Within r²SCAN with HSE06 band edges, an O_i center in Ag2CdO4 in I41/a, tetragonal (chemical potential limit: equilibrium with host decomposition phases) is found to have a formation energy with Fermi level at valence band top (charge 0) of 1.88 eV.
Mn2RhZn in F-43m, cubic was studied in DFT-r2SCAN (remark: metallic, and in good metals electrons carry most of the heat), where its bulk over shear modulus equals 2.90, its longitudinal sound speed equals 4.82 km/s, its transverse sound speed equals 2.34 km/s, its mean sound speed equals 2.63 km/s, its Debye temperature equals 326 K and its minimum lattice thermal conductivity equals 0.92 W/(m K).
full-Heusler AuBa2Sb was studied in Meep, on r²SCAN with the gap of HSE06, where its wire-grid extinction ratio at 365 nm equals 23.2 dB and its wire-grid transmittance at 365 nm equals 66 %.
Cu3Fe6Ni2Pd in P4/mmm, tetragonal (-2.25% (001) biaxial strain) was studied in HISS, where its density of states within about 0.4 eV of the Fermi level equals 0.357 states/eV per atom, its spin polarisation near the Fermi level equals -43.18 % and its largest spin moment on one atom equals 3.276 μB.
BaPtAgSb2 in P4/nmm was studied in r²SCAN+rVV10, where its states at the Fermi level equals 0.29 per eV per atom.
a film of cubic K2Se (111) on hexagonal K3P (0001) was studied in r²SCAN+rVV10, where its work of separation equals 0.513 J/m², its shortest distance across equals 3.15 Å and its interface dipole equals 0.199 eV.
Co4AlSe8 in F-43m was studied in DFT-r2SCAN, where its nearest neighbours (Co–Se) equals 2.34 Å and its nearest neighbours (Al–Se) equals 2.40 Å.
Within DFT-r2SCAN, AsH4P3Ra4 in R3m, rhombohedral (remark: doubtful) is found to have a static permittivity of 14.